First-principles data

With r²SCAN+rVV10, we obtain for C16H14CoN2O5 in P-1 a volume of 9.3 Å3/atom.
Calculations on SrMg2N2 in P-3m1 (at 300 K) with r²SCAN yield a lattice thermal conductivity along the a axis of 12 W/m·K, a κL along b of 12 W/m·K and a κL,c of 8.0 W/m·K.
Calculations on a film of NbPd3 (001) [I4/mmm] on TiPtGe (100) [F-43m] with r²SCAN+rVV10 with HSE06 band edges (remark: this method failed a lab check: a barrier's change between two metals on one substrate) yield an n-SBH of 1.10 eV and a p-SBH of 0.40 eV.
Calculations on Ba2CoTeO6 in Fm-3m (at 300 K) with r²SCAN+U yield a Λ_median of heat-carrying phonons of 24 nm, a median group speed of heat-conducting phonon modes of 2.9 km s⁻¹ and a median lifetime of heat-carrying phonons of 8.1 ps.